First-principles data

According to PET-OMat-S (machine-learned potential), MnFe4Pd2Ni3 (P4mm) has a volume of the unit cell of 123.4 Å³ and a number of atoms in the cell of 10.